Q: What does DFT-r2SCAN give for ordered LiTaIrGa₀.₅Al₀.₅ (P4̄m2)?
A: The formation energy is -0.70 eV/atom.

Q: What does DFT-HSE06 give for FrK₂CrO₄ (I4̄2m)?
A: The calculated bandgap is 2.20 eV.